Calculated properties

Calculations on orthorhombic Ge$_2$BF$_7$ (Pnma, No. 62) with r2SCAN+rVV10 yield a ΔH$_f$ of -2.57 eV atom⁻¹. Calculations on monoclinic NpNa$_2$GeTe$_4$ (P2/m, No. 10) with r2SCAN+rVV10 yield an E_above_hull of 65 meV atom⁻¹, an E$_{coh}$ of 3.52 eV atom⁻¹, a crystallographic density D$_x$ of 5.89 g/cm3 and a formation energy per atom including spin-orbit coupling of -0.854 eV atom⁻¹.